Simulation summary

Within r2SCAN meta-GGA, EuPtH₃ (space group No. 221) (remark: the magnetic order is undecided) is found to have a net spin moment of 1.39 μB/atom.
ZrSc₂B₆ (space group No. 166) was studied in DFT-LDA, where its longitudinal wave speed cL in a polycrystal equals 10.67 km s⁻¹, its vt (polycrystal) equals 6.993 km s⁻¹ and its θD^el equals 1069 K.
CuSi₂N₃ (space group No. 36) was studied in r2SCAN meta-GGA, where its density ρ equals 4.52 g/cc, its formation energy with respect to competing phases equals 136 meV/atom and its cohesive energy equals 5.46 eV per atom.
antimony sulphoiodide (space group No. 12) (gap: own, wavelength: 589, thickness: 500) was studied in r2SCAN+D4 with independent particles and r2SCAN+D4's gap, where absorption reaches 1 per μm (remark: by direct transitions alone, 0.10 eV above the indirect gap), where its E(α = 1 μm⁻¹) equals 1.82 eV.